Computed values

## Sc2GaN3 (C2/m)
PET-OMAD-S (machine-learned potential) results
unit cell volume (Z = 4): 254.2 Å³
volume per atom: 10.59 Å³

## rhombohedral Fe5Co4Al (R3m, no. 160)
r2SCAN results
conventional cell volume (hexagonal axes, Z = 3): 341.7 Å³
volume per atom: 11.39 Å³

## tetragonal V4RhAu3 (I4/mmm, no. 139)
r2SCAN results
volume of the unit cell: 234.3 Å³
number of formula units Z: 2

## rhombohedral NiAg2Cu4 (R3m, no. 160)
PBEsol results
volume of the conventional unit cell (hexagonal axes, 21 atoms): 269.9 Å³

## monoclinic BaHBr2 (P2/m, no. 10)
PBEsol results
conventional cell volume: 221.2 Å³
number of formula units Z: 2

## orthorhombic CoNiGe2 (Pmc21, no. 26)
CHGNet 0.3.0 (machine-learned potential) results
unit cell volume: 107.6 Å³
number of atoms in the cell: 8

## monoclinic HfSnGeSiO8 (P2, no. 3)
PBEsol results
unit cell volume (24 atoms): 239.9 Å³
volume per atom: 9.996 Å³

## orthorhombic ordered Ge0.5Si0.5SbAs (Pnma, no. 62)
r2SCAN results
volume of the conventional unit cell (24 atoms): 681.6 Å³

## orthorhombic ordered Cd0.6Zn0.4S (Imm2, no. 44)
PET-OMat-S (machine-learned potential) results
conventional cell volume (20 atoms): 472.0 Å³
volume per atom: 23.60 Å³

## orthorhombic Sn2Nb2O7 (Iba2, no. 45)
r2SCAN results
unit cell volume (44 atoms): 634.9 Å³

## tetragonal Mg6NiPtPd4 (I4/mmm, no. 139)
optB86b-vdW results
cell volume: 369.6 Å³
number of formula units Z: 2

## rhombohedral ordered Sn0.25Si0.75 (R3, no. 146)
PET-OMAD-S (machine-learned potential) results
cell volume V (hexagonal axes, 36 atoms): 831.0 Å³
volume per atom: 23.08 Å³

## Ta3Al2Si4 (C2)
PET-MAD-S 1.6 (machine-learned potential) results
unit cell volume (Z = 2): 267.3 Å³

## cubic Hf3N4 (I-43d, no. 220)
r2SCAN results
unit cell volume (Z = 4): 430.4 Å³

## Zr3RuB4 (Pmmm)
r2SCAN results
unit cell volume: 96.88 Å³
number of formula units Z: 1
volume per atom: 12.11 Å³

## GaSiPN4 (R-3)
r2SCAN results
unit cell volume (hexagonal axes): 1358 Å³
number of atoms in the cell: 126

## monoclinic CdMnTe2 (Cm, no. 8)
CHGNet 0.3.0 (machine-learned potential) results
unit cell volume (8 atoms): 273.6 Å³
volume per atom: 34.19 Å³

## orthorhombic WAl2 (Cmmm, no. 65)
LDA results
cell volume (12 atoms): 176.1 Å³

## Re2AuGa (P4/mmm)
PBEsol results
volume of the unit cell (Z = 1): 59.54 Å³
volume per atom: 14.88 Å³

## cubic RbAu (Pm-3m, no. 221)
PBE results
conventional cell volume (2 atoms): 73.80 Å³
volume per atom: 36.90 Å³

## hexagonal HoSH (P-6m2, no. 187)
SevenNet-l3i5 (machine-learned potential) results
conventional cell volume: 44.71 Å³
number of atoms in the cell: 3

## orthorhombic Cs2Fe2As2O7 (Imm2, no. 44)
PBE+U results
volume of the conventional unit cell: 555.1 Å³
number of formula units Z: 2

## CuInHfTe2S (Cmcm)
r2SCAN results
unit cell volume (24 atoms): 599.8 Å³
volume per atom: 24.99 Å³

## CsRbBi2 (P21)
r2SCAN results
conventional cell volume: 793.9 Å³
number of formula units Z: 4